Simulation summary

- mitrofanovite Pt3Te4 (No. 166), point defect Rh_{Pt} (next to 3 Pt and 3 Te), 16.7% Rh doping: PBEsol DOS near E_F (about ±0.4 eV) 0.393 states/eV per atom
- B2 PdCu, point defect Ge_{Cu}, 1 out of 16: r2SCAN+SOC DOS near E_F (about ±0.4 eV) 0.531 states/eV per atom
- V6PtIn (Pm-3): mBEEF DOS near E_F (about ±0.4 eV) 1.151 states/eV per atom
- orthorhombic Ba3Ge2Si2 (No. 71), point defect Ga_{Si}, 1 out of 10: PBEsol DOS near E_F (about ±0.4 eV) 0.545 states/eV per atom